Computed values

When TaW3 (Immm) is calculated with the Boltzmann equation for a metal (r²SCAN, scaled by Ziman's formula, with PBEsol's spin-orbit correction), the phonon-limited resistivity at 77 K by Ziman's formula is 0.68 μΩ cm.